Calculated properties

crystal, symmetry, system, method, remark, result
cubic Ra₂NpPuO₆, Fm3̄m, -, r²SCAN, -, theoretical E_g^dir 0.69 eV
monoclinic Ge₅Si₂C, Pm, "neutral interstitial F, 32 atoms per supercell", GFN1-xTB (tight binding), -, electronic density of states near the Fermi level (within about 0.4 eV) 0.259 states/eV per atom
Y3NbN4, Cmmm, -, r²SCAN, -, CIE L* 52; a* coordinate in CIELAB color space 24; CIE 1976 b* coordinate 3; CIELAB chroma C* 24
monoclinic AuNb(PO₄)₂, C2/m, free holes, HSE06+SOC, "The holes are so heavy that they may hop rather than move in bands, which the calculation assumes", Seebeck coefficient at 600 K and a carrier concentration of 1e+18 cm⁻³ 784 μV K⁻¹; Seebeck coefficient at 600 K and a carrier concentration of 1e+19 cm⁻³ 585 μV K⁻¹; Seebeck coefficient at 600 K and a carrier concentration of 1e+20 cm⁻³ 386 μV K⁻¹; Seebeck coefficient at 600 K and a carrier concentration of 1e+21 cm⁻³ 183 μV K⁻¹